crystal & space group & functional & result \\
\hline
Ca2 O3 Zn1 & Immm & GGA-PBEsol & unit-cell volume (12 atoms) 146.4 Å³; volume per atom 12.20 Å³ \\
SrZnAsH & P3m1 & MACE-MPA-0+D3(BJ) (machine-learned potential) & unit-cell volume (Z = 1) 71.55 Å³ \\
Cr1 Ta5 & C2/m & PET-OMat-S (machine-learned potential) & unit cell volume (12 atoms) 206.6 Å³ \\
Ga1 In1 O6 Zn3 & R3m & GGA-PBEsol & unit cell volume (hexagonal axes) 387.7 Å³; number of formula units Z 3 \\
BiSiSe3 & R-3 & r2SCAN+rVV10 & cell volume (hexagonal axes) 822.0 Å³; number of formula units Z 6 \\
Cu1 La1 O1 Te1 & P4/nmm & r²SCAN & unit-cell volume (8 atoms) 163.5 Å³ \\
ThHg3 & Pm-3m & r²SCAN & conventional cell volume (4 atoms) 102.4 Å³ \\
Hg2SSe & Cm & GGA-PBEsol & unit-cell volume 435.9 Å³; number of formula units Z 4; volume per atom 27.24 Å³ \\